Calculated properties

Q: What does r²SCAN give for Zr5Se4 [I4/m]?
A: The phonon-limited resistivity at 300 K along the best direction is 95.83 μΩ cm.

Task: estimate the PBEsol result for HfTi2 [P6/mmm].
Answer: phonon-limited resistivity at 300 K along the best direction 41.26 μΩ cm, ratio of the highest to the lowest resistivity by direction 1.33, phonon-limited resistivity at 77 K by Ziman's formula 5.98 μΩ cm, rise of the phonon-limited resistivity with temperature at 300 K 0.373 % per K, Drude lifetime of the electrons at 300 K 9.7 fs and plasma energy in PBEsol 3.34 eV